Crystal  Space group  Case  Functional  Result
yttrium oxysulphate (Y2O2(SO4))  #15  at T = 600 K  DFT (r2SCAN)  cubic forces at classical thermal displacements percent of harmonic 18; four phonon percent of heat carrying phonons scattering 18; tunnelling percent of conductivity 22
Sr3YRhO6  #167  at T = 300 K  DFT (r2SCAN)  cubic forces at classical thermal displacements percent of harmonic 14; four phonon percent of heat carrying phonons scattering 6; tunnelling percent of conductivity 8
Ba4SnSb4  P42/nmc  at 600 K  r2SCAN+rVV10  cubic forces at classical thermal displacements percent of harmonic 30; four phonon percent of heat carrying phonons scattering 12; tunnelling percent of conductivity 23
shandite-type Co3InSnS2  -  at T = 300 K  DFT (r2SCAN)  cubic forces at classical thermal displacements percent of harmonic 17; four phonon percent of heat carrying phonons scattering 14; tunnelling percent of conductivity 3
HgCd3Te4  #115  at T = 300 K  r2SCAN+rVV10  cubic forces at classical thermal displacements percent of harmonic 25; four phonon percent of heat carrying phonons scattering 36; tunnelling percent of conductivity 8
potassium beryllium phosphate (KBePO4)  #33  at T = 300 K  DFT (r2SCAN)  cubic forces at classical thermal displacements percent of harmonic 15
Mg2ZnF6  #58  at T = 300 K  DFT (r2SCAN)  cubic forces at classical thermal displacements percent of harmonic 20; four phonon percent of heat carrying phonons scattering 6; tunnelling percent of conductivity 9
Bi2PdO4  P4/ncc  at 300 K  DFT (r2SCAN)  cubic forces at classical thermal displacements percent of harmonic 17; four phonon percent of heat carrying phonons scattering 6; tunnelling percent of conductivity 5